Calculated properties

We ran r²SCAN with HSE06 band edges on the AlSb(001)–W2B interface (remark: this method failed its lab check) and found that its n-type Schottky barrier is 0.83 eV and its p-type Schottky barrier is 0.74 eV.
When rhombohedral YScPd4Sn2 in No. 166 is calculated with DFT-r2SCAN, the formation energy from the elements is -0.89 eV atom⁻¹.
We ran DFT-HSE06 on monoclinic PdAu2 in No. 12 and found that its average DOS within approximately ±0.2 eV of the Fermi level is 0.240 states/eV per atom.
We ran rev-vdW-DF2 on a sheet of YZnPS in R-3m (1 layer) and found that its energy of cleavage is 0.33 J/m2.